{"compound": "ordered SrSe0.75S0.25", "space_group": "P4/mmm", "method": "r2SCAN+rVV10 and r2SCAN", "Fröhlich coupling constant α for holes": 2.20, "E_bind of the hole polaron [meV]": 63, "hole polaron effective mass [m_e]": 1.1, "effective longitudinal optical phonon frequency [meV]": 28}
{"compound": "C5H9N2O8Y", "space_group": "C2221", "method": "r2SCAN+rVV10 and r2SCAN", "Fröhlich coupling constant α for holes": 10.8, "effective longitudinal optical phonon frequency [meV]": 46}
{"compound": "ZrSe2S", "space_group": "P21/m", "method": "r2SCAN+rVV10 and r2SCAN", "Fröhlich coupling constant α for holes": 0.949, "E_bind of the hole polaron [meV]": 26, "hole polaron effective mass [m_e]": 1.8}
{"compound": "MoO3 (molybdenum(VI) oxide)", "space_group": "Pc", "method": "r2SCAN+rVV10 and r2SCAN", "Fröhlich coupling constant α for holes": 3.91, "E_bind of the hole polaron [meV]": 297, "effective longitudinal optical phonon frequency [meV]": 72}